{"compound": "zinc blende indium monophosphide", "system": "+2% uniaxial deformation along [111]", "method": "LDA", "minimum optical phonon frequency ω_min at the Γ point (imaginary modes negative) [1/cm]": 297.6}
{"compound": "Al3P2Sb", "space_group": "I-4m2", "system": "-0.8% biaxial strain in the (001) plane", "method": "PBEsol", "minimum optical phonon frequency ω_min at the Γ point (imaginary modes negative) [1/cm]": 75.77, "κl,avg (300 K) [W/mK]": 24.49, "phonon thermal conductivity perpendicular to the c-axis at room temperature [W/mK]": 29.94, "directionally averaged lattice thermal conductivity at room temperature without isotope scattering [W/mK]": 24.76}